{"formula": "Rh5Ca12", "sg": "I4/m, tetragonal", "xc": "r2SCAN meta-GGA", "energy above the convex hull [meV per atom]": 69, "atomization energy per atom [eV per atom]": 3.34, "total density of states (TDOS) at E_F [per eV per atom]": 0.33, "bare electronic specific heat coefficient γ [mJ/(mol K²)]": 13.3, "calculated density [g cm⁻³]": 3.69}
{"formula": "Ir2Rh7La3", "sg": "R-3m, rhombohedral", "xc": "r2SCAN meta-GGA", "energy above the convex hull [meV per atom]": 50, "atomization energy per atom [eV per atom]": 5.86, "total density of states (TDOS) at E_F [per eV per atom]": 1.02, "bare electronic specific heat coefficient γ [mJ/(mol K²)]": 28.8, "calculated density [g cm⁻³]": 11.55, "heat of formation with spin-orbit effects included [eV per atom]": -0.528}
{"formula": "HfZrCu2Ga2", "sg": "P-6m2", "xc": "r2SCAN meta-GGA", "energy above the convex hull [meV per atom]": 19, "atomization energy per atom [eV per atom]": 4.73, "total density of states (TDOS) at E_F [per eV per atom]": 0.22, "bare electronic specific heat coefficient γ [mJ/(mol K²)]": 3.18, "calculated density [g cm⁻³]": 9.13, "heat of formation with spin-orbit effects included [eV per atom]": -0.472}
{"formula": "Co8FeSc3", "sg": "R3m, rhombohedral", "xc": "r2SCAN meta-GGA", "energy above the convex hull [meV per atom]": 40, "atomization energy per atom [eV per atom]": 4.75, "total density of states (TDOS) at E_F [per eV per atom]": 0.99, "bare electronic specific heat coefficient γ [mJ/(mol K²)]": 28.0, "calculated density [g cm⁻³]": 6.97}